DFT results

| compound | symmetry | case | method | volume [Å³/atom] |
|---|---|---|---|---|
| cubic CuCd | Pm-3m, No. 221 | +0.5% biaxial strain parallel to (001) | GGA-PBEsol | 15.4 |